compound  symmetry  functional  constant-volume heat capacity (Cv, 50 K) [J/(mol K)]  constant-volume heat capacity (Cv, 100 K) [J/(mol K)]  constant-volume heat capacity (Cv, 200 K) [J/(mol K)]  constant-volume heat capacity (Cv, 298 K) [J/(mol K)]  constant-volume heat capacity (Cv, 600 K) [J/(mol K)]  constant-volume heat capacity (Cv, 1000 K) [J/(mol K)]
ordered Rb0.5Li0.5NH2  Pnma  r²SCAN+rVV10  12.8  27.6  48.4  59.2  73.2  81.6